[r2SCAN+U] Mo₂Sr₂O₅N (space group Pmmm, #47): E_above_hull = 60 meV/atom, N(EF) = 0.20 per eV per atom, γ_band = 4.7 mJ/(mol K²), density = 6.00 g/cc
[DFT-r2SCAN] Yb8Si11 (space group Imm2): E_above_hull = 5 meV/atom, E_coh = 4.20 eV/atom, N(EF) = 0.78 per eV per atom, γ_band = 34.8 mJ/(mol K²), density = 7.25 g/cc, ΔEf with SOC = -0.668 eV/atom
[r2SCAN+rVV10] SnCaSb₂ (space group I4/mcm, #140): E_above_hull = 37 meV/atom, E_coh = 3.35 eV/atom, N(EF) = 0.21 per eV per atom, γ_band = 1.96 mJ/(mol K²), density = 5.78 g/cc, ΔEf with SOC = -0.528 eV/atom
[DFT-r2SCAN] Pt₂PdMg₃Sc₃ (space group P6̄2m, #189): E_above_hull = 14 meV/atom, E_coh = 4.46 eV/atom, N(EF) = 0.91 per eV per atom, γ_band = 19.35 mJ/(mol K²), density = 6.87 g/cc, ΔEf with SOC = -0.827 eV/atom
[DFT-r2SCAN] AlGaIrNi (space group P4mm, #99): E_above_hull = 101 meV/atom, E_coh = 5.17 eV/atom, N(EF) = 0.35 per eV per atom, γ_band = 3.36 mJ/(mol K²), density = 11.31 g/cc, ΔEf with SOC = -0.603 eV/atom
[DFT-r2SCAN] ordered Ni₃Sn₀.₅Ge₀.₅ (space group P6̄m2, #187): E_above_hull = 50 meV/atom, E_coh = 4.52 eV/atom, N(EF) = 0.52 per eV per atom, γ_band = 4.88 mJ/(mol K²), density = 9.55 g/cc, ΔEf with SOC = -0.140 eV/atom
[DFT-r2SCAN] Zn₆Sr₅Ba (space group Cmmm, #65): E_above_hull = 42 meV/atom, E_coh = 1.81 eV/atom, N(EF) = 0.65 per eV per atom, γ_band = 18.4 mJ/(mol K²), density = 4.45 g/cc
[DFT-r2SCAN] AuMg₂ (space group Pnma, #62): E_above_hull = 0.0 meV/atom, E_coh = 2.80 eV/atom, N(EF) = 0.34 per eV per atom, γ_band = 2.40 mJ/(mol K²), density = 7.16 g/cc, ΔEf with SOC = -0.529 eV/atom
[DFT-r2SCAN] Pd₂O₂F₃ (space group C2/c, #15): E_above_hull = 0.0 meV/atom, E_coh = 3.41 eV/atom, N(EF) = 0.19 per eV per atom, γ_band = 3.08 mJ/(mol K²), density = 6.30 g/cc
[r2SCAN+rVV10] NbTi₂Se₆ (space group C2/m, #12): E_above_hull = 29 meV/atom, E_coh = 4.82 eV/atom, N(EF) = 0.39 per eV per atom, γ_band = 8.19 mJ/(mol K²), density = 5.40 g/cc
[DFT-r2SCAN] Sn₂NiSc (space group Cmcm, #63): E_above_hull = 173 meV/atom, E_coh = 4.11 eV/atom, N(EF) = 0.42 per eV per atom, γ_band = 3.92 mJ/(mol K²), density = 6.84 g/cc, ΔEf with SOC = -0.312 eV/atom
[r2SCAN+rVV10] SnCrSe₃ (space group P2₁/m, #11): E_above_hull = 39 meV/atom, E_coh = 3.67 eV/atom, N(EF) = 0.17 per eV per atom, γ_band = 2.00 mJ/(mol K²), density = 5.78 g/cc, ΔEf with SOC = -0.604 eV/atom